Calculated properties

DFT (r2SCAN) predicts that monoclinic AmNpO5 [C2/c] has an energy above the convex hull of 59 meV per atom, a cohesive energy E_c of 5.94 eV per atom, a crystallographic density D_x of 8.59 g/cm^3 and an energy of formation including the spin-orbit interaction of -3.059 eV per atom.
DFT (r2SCAN) gives tetragonal Al7GaCa2 [P4mm] a plasma energy of 4.31 eV, an rms Fermi velocity ⟨v_F²⟩^(1/2) of 7.26 ×10⁵ m/s, a resistivity–mean free path product (ρλ) of 21.0 ×10⁻¹⁶ Ω m², a min. plasma freq. of 2.72 eV, a highest plasma frequency ω_p in any direction of 4.91 eV and a resistivity–mean free path product along the best axis of 16.8 ×10⁻¹⁶ Ω m².
r²SCAN with HSE06 band edges gives S_F in orthorhombic barium hexafluorohafnate (BaHfF6) [Cmme] (8m site at (0, 0.07, 0.16)) (remark: further charges may be stable) a number of singly occupied orbitals in the +3 charge state of 0.00, a number of singly occupied orbitals in the +1 charge state of 0.00, a number of singly occupied orbitals in the 0 charge state of 1 and a number of singly occupied orbitals in the -1 charge state of 0.00.
DFT (r2SCAN) predicts that orthorhombic Ga4Pd3Zr2 [Cmce] has a V_zz(Zr) of 7.10 ×10²¹ V/m², an asymmetry parameter of the electric field gradient at Zr of 1, an absolute value of the nuclear quadrupole coupling constant of zirconium of 30.2 MHz and a frequency of the uppermost Zr NQR line of 8.00 MHz.
DFT (r2SCAN) gives ZrNiPtZn [F-43m] a reflectance at 450 nm of 45 %, a reflectance at 550 nm of 40 %, a reflectance at 633 nm of 40 % and a reflectance at 650 nm of 42 %.
DFT (r2SCAN) predicts that Sc3CrS6 [R-3] has a conduction-band density-of-states effective mass of 1.8 m_0, an effective DOS N_c (T = 300 K) of 6.1e+19 cm⁻³, a gap to the next-higher conduction band in the same spin channel of 0.19 eV, an energy offset to the CBM of the other spin channel of 0.39 eV, a valence-band hole effective mass of 0.84 m_0 and a hole density-of-states effective mass of 0.65 m_0.
r²SCAN+rVV10 with HSE06 band edges predicts that Te vacancy in AgCuInGaTe4 [I-4] (in the growth that favours it most) has a formation energy with the Fermi level at midgap of 1.91 eV.
r²SCAN+U+rVV10 shifted to the HSE06 gap predicts that monoclinic CoCaRbCl5 [C2/c] has a static index of refraction (electronic only) of 1.64, an ε_inf of 2.68, a refractive index at 589 nm of 1.66, a long-wavelength Δn of 0.020, a Δn at 589 nm of 0.022 and an Abbe number V_d of 43.
DFT (r2SCAN) gives monoclinic Sn2CdMgRb4 [C2/m] an electron effective mass m* of 0.56 m_0.
DFT (r2SCAN) predicts that V [Im-3m] has an enthalpy of formation of 0.00 eV per atom.
DFT (r2SCAN) predicts that a (110)-oriented surface of petedunnite (ZnCaSi2O6) [C2/c] (terminated by O (out of SiO2), with SiO (out of SiO2) and O beneath) has a computed surface gap of 3.86 eV.
r²SCAN+rVV10, from the Fermi surface predicts that trigonal Sn3SbTe2 [P-3m1] has a mean plasma energy ħω_p of 4.85 eV.
r²SCAN+U gives orthorhombic BaMn3P3O12 [Imma] a V_zz(Ba) of 8.90 ×10²¹ V/m², an asymmetry parameter of the electric field gradient at Ba of 0.19, an absolute value of the nuclear quadrupole coupling constant of barium of 50.8 MHz and a frequency of the uppermost Ba NQR line of 25.5 MHz.
DFT (r2SCAN) predicts that MgCo6Ge6 [P6/mmm] has a plasma energy of 3.86 eV, an rms Fermi velocity ⟨v_F²⟩^(1/2) of 4.51 ×10⁵ m/s, a resistivity–mean free path product (ρλ) of 17.0 ×10⁻¹⁶ Ω m², a min. plasma freq. of 1.92 eV, a highest plasma frequency ω_p in any direction of 6.10 eV and a resistivity–mean free path product along the best axis of 7.15 ×10⁻¹⁶ Ω m².
DFT (r2SCAN) predicts that tetragonal Zn2CaSr [P4/mmm] has a nearest-neighbour bond length d(Ca–Zn) of 3.27 Å and a nearest-neighbour bond length d(Sr–Zn) of 3.27 Å.
Vashishta (force field) predicts that SiO2 [P21/c] (-1.6% biaxial strain in the (001) plane) has an average in-plane stress (tensile positive) of -0.907 GPa.